First-principles data

ScSn<sub>2</sub> (Cmmm)
functional: r2SCAN
mean Bader charge (Sc): 1.44 e
mean Bader charge (Sn): -0.72 e